Calculated properties

| Crystal | Space group | Case | Theory | net magnetic moment μ [μ_B/atom] |
|---|---|---|---|---|
| tetragonal Co4CuAl5 | P4/mmm | (101) face, slab thickness = 11.1 Å | r2SCAN | 0.3 |
| BaAgAs | P63/mmc | - | r2SCAN | 0.0 |
| monoclinic Rb3Na2IrO6 | C2/m | - | r2SCAN | 0.2 |
| rhombohedral NiRh4 | R-3m | - | r2SCAN | 0.2 |
| triclinic Sr2AcReO6 | P-1 | - | r2SCAN | 0.0 |
| Co4N | Pm-3m | - | AM05 | 1.2 |
| brownmillerite-type Sr2Fe2O5 | Ima2 | - | r2SCAN | 0.0 |
| rhombohedral Rh2Se3 | R-3 | - | r2SCAN | 0.0 |